Computed values

At the r²SCAN level, tetragonal CaSn2Bi [No. 123] shows a min. optical phonon freq. at Γ (imag. as negative) of 36.12 cm-1.
At the SevenNet-0+D3(BJ) (machine-learned potential) level, monoclinic CsRbAgSb [No. 11] (remark: doubtful: it relaxed to a cell whose proportions differ from the given one's by over 8%) shows a min. optical phonon freq. at Γ (imag. as negative) of 41.17 cm-1.
According to PBEsol, SrNiSi [P4/nmm] has a min. optical phonon freq. at Γ (imag. as negative) of 85.80 cm-1, a ρab (phonon-limited, 300 K) of 21.44 μΩ·cm, a phonon-limited resistivity along the c axis at 300 K of 28.02 μΩ·cm, a λ of 0.367 and an electron mean free path at 300 K of 7.132 nm.
At the PET-OMat-S (machine-learned potential) level, tetragonal ordered BeS0.5Te0.5 [No. 122] shows a min. optical phonon freq. at Γ (imag. as negative) of 123.0 cm-1.
According to PBEsol, monoclinic Ga2Si2O7 [No. 12] has a min. optical phonon freq. at Γ (imag. as negative) of 56.31 cm-1, an average ε∞ of 3.499 and an isotropically averaged refractive index n(λ → ∞) of 1.871.
According to PBEsol, tetragonal ordered In0.5Ga0.25Al0.25Sb [No. 115] has a min. optical phonon freq. at Γ (imag. as negative) of 37.98 cm-1, an isotropic average of the lattice thermal conductivity tensor at 300 K of 11.42 W m-1 K-1, a κph(300 K) perpendicular to the c axis of 12.12 W m-1 K-1, a κL along the c axis at 300 K of 10.03 W m-1 K-1 and a directionally averaged lattice thermal conductivity at 300 K without isotope scattering of 11.50 W m-1 K-1.
At the MACE-MPA-0 (machine-learned potential) level, tetragonal WIr2Cu [No. 139] shows a min. optical phonon freq. at Γ (imag. as negative) of 115.3 cm-1.
At the r²SCAN level, Ba2RuZnO6 [Fm-3m] (-1% uniaxial strain along [111]) (remark: not the ground state) shows a min. optical phonon freq. at Γ (imag. as negative) of 120.1 cm-1.
At the PBEsol level, Sc2AgGa3 [P3m1] (on the lattice of Sc2CuGa3) shows a min. optical phonon freq. at Γ (imag. as negative) of 116.3 cm-1.
According to HSE06, triclinic LuMoO4Br [No. 2] (ε = +1.6% along [001], all other strain components zero) has a min. optical phonon freq. at Γ (imag. as negative) of 52.91 cm-1.
According to HSE06, ZrGeO4 [I41/a] (+1.6% biaxial strain in the (100) plane) has a min. optical phonon freq. at Γ (imag. as negative) of 166.6 cm-1.
According to r²SCAN, rhombohedral ordered InAs0.8Sb0.2 [No. 160] (under 1 GPa pressure) has a min. optical phonon freq. at Γ (imag. as negative) of 28.07 cm-1.
At the HSE12s level, hexagonal TaNiAs [No. 194] shows a min. optical phonon freq. at Γ (imag. as negative) of 94.12 cm-1.
At the r²SCAN level, monoclinic Sr3Al2As3P [No. 5] (uniaxial strain ∥ [100]: +2.4%) shows a min. optical phonon freq. at Γ (imag. as negative) of 58.79 cm-1.
According to PET-OMat-S+D3(BJ) (machine-learned potential), monoclinic Sb4O2S2TeSe [No. 8] (ε = +2% along [010], all other strain components zero) has a min. optical phonon freq. at Γ (imag. as negative) of 31.06 cm-1.
At the SOGGA level, Sc2RuPt [P4/mmm] (+2% biaxial strain in the (100) plane) shows a min. optical phonon freq. at Γ (imag. as negative) of 123.0 cm-1.